crystal  space group  method  result
SnZnSSe  P3m1  PET-OMat-S (machine-learned potential)  volume of the unit cell 117.1 Å³; number of atoms in the cell 4
Ti3VS3Se5  P3m1  rev-vdW-DF2  volume of the unit cell 243.0 Å³; number of formula units Z 1
Pb4Te3Se  R3m  r²SCAN  volume of the unit cell (hexagonal axes, 24 atoms) 821.9 Å³
Ga2S2Te  I4/mmm  GGA-PBE  volume of the unit cell (10 atoms) 201.7 Å³
Zr4Ni2N  Fd-3m  r²SCAN  volume of the unit cell 1809 Å³; number of formula units Z 16
Ga2AlAs2Sb  Imm2  r²SCAN  volume of the unit cell 298.1 Å³; number of atoms in the cell 12
Ni6SiAs  P4/mmm  r2SCAN+rVV10  volume of the unit cell (8 atoms) 85.53 Å³; volume per atom 10.69 Å³
BeGePAs  I212121  PET-OMAD-S (machine-learned potential)  volume of the unit cell 294.0 Å³; number of atoms in the cell 16